| Crystal | Symmetry | Method | Optical reflectivity R at 450 nm [%] | Optical reflectivity R at 550 nm [%] | Optical reflectivity R at 633 nm [%] | Optical reflectivity R at 650 nm [%] |
|---|---|---|---|---|---|---|
| Y2HfZrAs4 | P2/m | r²SCAN | 38 | 34 | 32 | 32 |
| ordered PtIn0.5Al0.5 | #47 | r²SCAN | 52 | 57 | 57 | 57 |
| Ca3Ni3Zn | #63 | r²SCAN | 52 | 51 | 53 | 54 |
| SrPdGa4 | #51 | r²SCAN | 66 | 63 | 62 | 63 |